DFT results

Within r2SCAN meta-GGA, SiPb (Iba2) is found to have a unit-cell volume (16 atoms) of 436.8 Å³ and a volume per atom of 27.30 Å³.
Zr2NCl (P-6m2) was studied in PET-OMat-S (machine-learned potential), where its unit-cell volume (Z = 1) equals 61.41 Å³.
Lu5ScGa10O24 (I4122) was studied in r2SCAN meta-GGA, where its unit-cell volume equals 1787 Å³ and its number of formula units Z equals 4.
triiron silicide (Fe3Si) (Pm-3m) was studied in GGA-PBE, where its unit-cell volume (4 atoms) equals 45.56 Å³ and its volume per atom equals 11.39 Å³.
SrPdNiZn (R3m) was studied in MACE-MPA-0 (machine-learned potential), where its unit-cell volume (hexagonal axes) equals 260.4 Å³, its number of atoms in the cell equals 12 and its volume per atom equals 21.70 Å³.
SrMo2O7 (Fmm2) was studied in r2SCAN meta-GGA, where its unit-cell volume (40 atoms) equals 509.6 Å³.
Ca2Na2SeTeF2 (P4mm) was studied in HISS, where its unit-cell volume equals 168.4 Å³ and its number of formula units Z equals 1.
Within r²SCAN+rVV10, Cd3PCl3 (P-3m1) is found to have a unit-cell volume (Z = 2) of 358.4 Å³.